Computed values

NOF3 (nitrogen oxide trifluoride) (Pnma) | r2SCAN+D4 | net magnetic moment per formula unit 0.00 μB
LiCrSe2 (Pnnm) | r2SCAN (remark: the magnetic order is undecided) | net magnetic moment per formula unit 3.0 μB
TcCoSi (Pnma) | r2SCAN | magnetic moment 0.00 μB per formula unit
C15 HfZn2 | PBE | total spin moment 0.76 μB per formula unit
VCrMoMn3 (I4/mmm) | PBEsol (remark: another spin order may be lower) | total magnetic moment per formula unit 0.56 μB
PdCo2 (P-3m1) | LDA | total magnetic moment 3.79 μB/formula unit
MnS2 (manganese disulfide) (Pmn21) | r2SCAN+rVV10 | magnetic moment 0.00 μB per formula unit
Er2Al3N5 (Pca21) | r2SCAN (remark: 4f moments left out) | total magnetic moment 0.00 μB per formula unit
CoGaHfS5 (P-1) | r2SCAN+rVV10 | magnetic moment per formula unit 0.00 μB
CrSiS3 (R-3) | PBE | total magnetic moment per formula unit 0.00 μB
FeCo7H (F-43m) | r2SCAN | total magnetic moment 15.27 μB/formula unit
Ni3Fe2TcO8 (R-3m) | r2SCAN | net moment per formula unit 1.00 μB
Co2Mn4O11 (P-1) | r2SCAN+U | total magnetic moment 0.00 μB/formula unit
Mg2ScS3 (P63/mmc) | r2SCAN+rVV10 | net magnetic moment per formula unit 0.00 μB
CoAuAgIn (F-43m) | BLYP (remark: not the ground state) | magnetic moment 1.41 μB per formula unit
Bi6O8S (C2/m) | r2SCAN | total magnetic moment per formula unit 0.00 μB